{"formula": "Hf12Ti24C35S", "sg": "Pmmm", "case": "without spin polarization", "xc": "r²SCAN", "formation energy [eV per atom]": -1.0}
{"formula": "Ti4CO5", "sg": "C2/m", "xc": "PBEsol+DMFT at 600 K", "magnetic ions' share of the states at the poorer edge of the gap by DMFT, taken as 0 if there is no gap or a wide band sets it [%]": 0.00}